When cubic HfCu2In [Fm-3m, #225] is calculated with GGA-PBEsol, the lowest optical phonon at the zone centre (negative if imaginary) is 138.9 cm⁻¹, the mean linear thermal expansion coefficient at 300 K is 11.63 10⁻⁶/K, the mean Grüneisen parameter at 300 K is 1.913, the heat capacity at constant pressure at 300 K is 99.04 J/(mol K) and the entropy at 298.15 K is 155.08 J/(mol K).
When rhombohedral TlGaPAs [R3m, #160] is calculated with GGA-PBEsol, the lowest optical phonon at the zone centre (negative if imaginary) is 43.52 cm⁻¹, the mean linear thermal expansion coefficient at 300 K is 6.461 10⁻⁶/K, the thermal expansion coefficient across the c axis at 300 K is 6.326 10⁻⁶/K, the thermal expansion coefficient along the c axis at 300 K is 6.731 10⁻⁶/K, the mean Grüneisen parameter at 300 K is 0.761 and the heat capacity at constant pressure at 300 K is 93.00 J/(mol K).
When α-zirconium (Zr) [P6_3/mmc, #194] is calculated with GGA-PBEsol, the lowest optical phonon at the zone centre (negative if imaginary) is 67.95 cm⁻¹, the mean linear thermal expansion coefficient at 300 K is 5.317 10⁻⁶/K, the mean Grüneisen parameter at 300 K is 0.854, the heat capacity at constant pressure at 300 K is 25.00 J/(mol K) and the entropy at 298.15 K is 40.95 J/(mol K). Experimentally, it has a linear thermal expansion coefficient of 5.85 10⁻⁶/K (298 K, commercial purity, typical value), a Grüneisen parameter of 0.82 (298 K), a heat capacity of 25.2 J/(mol K) (273 to 373 K) and a standard entropy of 39 J/(mol K) (hexagonal).
We ran PET-OMAD-S (machine-learned potential) on tetragonal molybdenum monoarsenide (MoAs) [I4_1md, #109] and found that its lowest optical phonon at the zone centre (negative if imaginary) is 119.4 cm⁻¹, its mean linear thermal expansion coefficient at 300 K is 6.678 10⁻⁶/K, its mean Grüneisen parameter at 300 K is 1.560, its heat capacity at constant pressure at 300 K is 46.46 J/(mol K) and its entropy at 298.15 K is 58.44 J/(mol K).